Calculated properties

| Formula | Space group | Functional | Average volume per atom [A^3/atom] |
|---|---|---|---|
| PdSi$_{2}$ | No. 64 | r²SCAN | 15.4 |
| Bi$_{4}$CaSrBa$_{2}$Li$_{4}$ | No. 12 | PET-OMat-S (machine-learned potential) | 30.8 |
| P$_{3}$Cl$_{14}$Br | No. 87 | HSE06 | 28.5 |
| CaFeAs2O7 | P21/c | r2SCAN+U | 13.5 |
| GaPdO$_{2}$ | No. 194 | PBEsol | 11.2 |
| KBi5S8 | Cm | HSE06 | 30.2 |
| BiSbS$_{2}$F$_{2}$ | No. 31 | r2SCAN+D3(BJ) | 18.7 |
| NbTlOCl$_{4}$ | No. 61 | r2SCAN+rVV10 | 25.9 |